{"compound": "monoclinic K3Na2Sr3Nb4Mo4O24", "space_group": "#5", "system": "double counting: following, bands: pbesol, kelvin: 600", "method": "PBEsol+DMFT at 600 K", "magnetic ions' share of the states at the poorer edge of the gap by DMFT, taken as 0 if there is no gap or a wide band sets it [%]": 0.00}